At the r2SCAN+U level, LaMgFeSnO6 (space group Pc) shows a La 5d orbital occupancy per atom of 1.2, a barycentre of the filled part of the La 5d band referenced to the valence band edge Ev of -2.86 eV, a La 4f orbital occupancy per atom of 0.2, a barycentre of the filled part of the La 4f band referenced to the valence band edge Ev of -1.89 eV, a Fe 3d orbital occupancy per atom of 5.6 and a barycentre of the filled part of the Fe 3d band referenced to the valence band edge Ev of -5.56 eV.

According to r2SCAN, hexagonal Cu4Yb2As3 (space group P-62m) has a centre of gravity of the occupied As 4s states with respect to the Fermi energy of -11.83 eV, an As 4p orbital occupancy per atom of 4.0 and a centre of gravity of the occupied As 4p states with respect to the Fermi energy of -3.85 eV.